Measured properties

Researchers measured Po (simple cubic, Pm-3m, 1 atom, 298 K) and found that its unit cell volume is 37.26 Å³, or 37.26 Å³ per atom. Researchers measured Al6(BO3)5F3 (P63/m, 58 atoms per cell) and found that its unit cell volume is 518.6 Å³, or 8.94 Å³ per atom. Researchers measured Fe2Nb (C14 Laves, P63/mmc, 12 atoms per cell, powder XRD) and found that its unit cell volume is 159.8 Å³, or 13.32 Å³ per atom. Researchers measured LiFeAs (tetragonal, P4/nmm, Z = 2, 215 K) and found that its unit cell volume is 91.48 Å³, or 15.25 Å³ per atom.